Computed values

r2SCAN+rVV10 run on amorphous As31Ge27Te42 (remark: a learned potential made the glass) finished: vibrational entropy at 300 K = 5.21 k_B per atom, energy of zero-point motion = 23.7 meV/atom
r2SCAN run on Co0.73Fe0.15B0.12 amorphous alloy (remark: a learned potential made the glass) finished: vibrational entropy at 300 K = 3.26 k_B per atom, energy of zero-point motion = 43.5 meV/atom
r2SCAN+rVV10 run on a-HfAlOxNy (Hf:Al = 60:40, O:N = 50:50) (remark: a learned potential made the glass) finished: vibrational entropy at 300 K = 2.15 k_B per atom, energy of zero-point motion = 76.7 meV/atom
r2SCAN+rVV10 run on amorphous Ta58Bi25Zn9Al8 oxide (remark: a learned potential made the glass) finished: vibrational entropy at 300 K = 2.65 k_B per atom, energy of zero-point motion = 67.3 meV/atom
r2SCAN+rVV10 run on a-C (density 3.079 g/cm³) (remark: a learned potential made the glass) finished: vibrational entropy at 300 K = 0.438 k_B per atom, energy of zero-point motion = 170 meV/atom
r2SCAN+rVV10 run on a-In0.76Ga0.18Zn0.06O1.47 (remark: a learned potential made the glass) finished: vibrational entropy at 300 K = 2.67 k_B per atom, energy of zero-point motion = 61.5 meV/atom
r2SCAN+rVV10 run on a-Si0.8Ti0.2O2 (remark: a learned potential made the glass; the cells have voids) finished: vibrational entropy at 300 K = 1.80 k_B per atom, energy of zero-point motion = 99.1 meV/atom
r2SCAN+rVV10 run on a-Zr0.65Ti0.35O2 (remark: a learned potential made the glass) finished: vibrational entropy at 300 K = 2.16 k_B per atom, energy of zero-point motion = 70.8 meV/atom
r2SCAN+rVV10 run on amorphous Al75Sr15La10 oxynitride with 36% N (remark: a learned potential made the glass) finished: vibrational entropy at 300 K = 1.95 k_B per atom, energy of zero-point motion = 82.2 meV/atom
r2SCAN+rVV10 run on a-Si0.64Zn0.23Zr0.13O1.77 (remark: a learned potential made the glass) finished: vibrational entropy at 300 K = 2.00 k_B per atom, energy of zero-point motion = 91.4 meV/atom
r2SCAN+rVV10 run on a-Ta0.44Zr0.33Al0.23O2.105 (remark: a learned potential made the glass) finished: vibrational entropy at 300 K = 2.21 k_B per atom, energy of zero-point motion = 74.6 meV/atom
r2SCAN+rVV10 run on a-Hf0.67Al0.33O1.835 (remark: a learned potential made the glass) finished: vibrational entropy at 300 K = 2.19 k_B per atom, energy of zero-point motion = 74.5 meV/atom
r2SCAN run on Ti0.59Zr0.24Co0.17 amorphous alloy (remark: a learned potential made the glass) finished: vibrational entropy at 300 K = 4.09 k_B per atom, energy of zero-point motion = 30.7 meV/atom
r2SCAN+rVV10 run on amorphous La53Te47 oxide (remark: a learned potential made the glass) finished: vibrational entropy at 300 K = 3.10 k_B per atom, energy of zero-point motion = 55.5 meV/atom
r2SCAN+rVV10 run on a-Nb0.53Ba0.27Si0.2O1.995 (remark: a learned potential made the glass) finished: vibrational entropy at 300 K = 2.56 k_B per atom, energy of zero-point motion = 72.9 meV/atom
r2SCAN run on Fe0.62Zr0.2P0.18 amorphous alloy (remark: a learned potential made the glass) finished: vibrational entropy at 300 K = 3.58 k_B per atom, energy of zero-point motion = 37.5 meV/atom
r2SCAN+rVV10 run on a-Al0.67Si0.16Ba0.12Sr0.05O1.495 (remark: a learned potential made the glass) finished: vibrational entropy at 300 K = 1.94 k_B per atom, energy of zero-point motion = 87.2 meV/atom
r2SCAN+rVV10 run on a-SiYBOxNy (Si:Y:B = 68:20:12, O:N = 40:60) (remark: a learned potential made the glass) finished: vibrational entropy at 300 K = 1.56 k_B per atom, energy of zero-point motion = 103 meV/atom
r2SCAN+rVV10 run on amorphous Sn58Ga30W12 oxide (remark: a learned potential made the glass) finished: vibrational entropy at 300 K = 2.33 k_B per atom, energy of zero-point motion = 70.9 meV/atom
r2SCAN+rVV10 run on amorphous Si89Sr11 oxide (remark: a learned potential made the glass) finished: vibrational entropy at 300 K = 1.83 k_B per atom, energy of zero-point motion = 100 meV/atom
r2SCAN run on Fe0.51Co0.34Ta0.15 amorphous alloy (remark: a learned potential made the glass; some cells are partly ordered) finished: vibrational entropy at 300 K = 3.75 k_B per atom, energy of zero-point motion = 34.7 meV/atom
r2SCAN+rVV10 run on amorphous N53Si42O5 at 2.909 g/cm³ (remark: a learned potential made the glass) finished: vibrational entropy at 300 K = 1.23 k_B per atom, energy of zero-point motion = 108 meV/atom
r2SCAN run on amorphous Ni64Al20P16 (remark: a learned potential made the glass) finished: vibrational entropy at 300 K = 3.32 k_B per atom, energy of zero-point motion = 42.1 meV/atom
r2SCAN+rVV10 run on a-Si0.63Ba0.2B0.17O1.715 (remark: a learned potential made the glass) finished: vibrational entropy at 300 K = 2.03 k_B per atom, energy of zero-point motion = 98.6 meV/atom
r2SCAN+rVV10 run on a-Si0.55N0.22O0.06H0.17 (density 2.617 g/cm³) (remark: a learned potential made the glass) finished: vibrational entropy at 300 K = 1.58 k_B per atom, energy of zero-point motion = 112 meV/atom
r2SCAN+rVV10 run on a-Zr0.5La0.3Hf0.2O1.85 (remark: a learned potential made the glass) finished: vibrational entropy at 300 K = 2.57 k_B per atom, energy of zero-point motion = 62.4 meV/atom
r2SCAN+rVV10 run on a-Si-H-C (18 at.% H and 6 at.% C, balance Si, density 2.363 g/cm³) (remark: a learned potential made the glass; the alloy has partly unmixed) finished: vibrational entropy at 300 K = 2.07 k_B per atom, energy of zero-point motion = 99.1 meV/atom
r2SCAN+rVV10 run on a-Zn0.5Ge0.3In0.2O1.4 (remark: a learned potential made the glass) finished: vibrational entropy at 300 K = 2.62 k_B per atom, energy of zero-point motion = 65.9 meV/atom
r2SCAN run on Fe0.69Al0.08Hf0.05B0.18 amorphous alloy (remark: a learned potential made the glass) finished: vibrational entropy at 300 K = 3.02 k_B per atom, energy of zero-point motion = 48.7 meV/atom
r2SCAN+rVV10 run on a-As0.27Se0.73 (remark: a learned potential made the glass) finished: vibrational entropy at 300 K = 5.17 k_B per atom, energy of zero-point motion = 25.4 meV/atom
r2SCAN+rVV10 run on amorphous Sn63In29Ga8 oxide (remark: a learned potential made the glass) finished: vibrational entropy at 300 K = 2.42 k_B per atom, energy of zero-point motion = 67.0 meV/atom
r2SCAN+rVV10 run on amorphous hafnium niobium lanthanum silicon oxide (Nb/(Hf+Nb+La+Si) = 0.35, La/(Hf+Nb+La+Si) = 0.18, Si/(Hf+Nb+La+Si) = 0.05) (remark: a learned potential made the glass) finished: vibrational entropy at 300 K = 2.49 k_B per atom, energy of zero-point motion = 68.7 meV/atom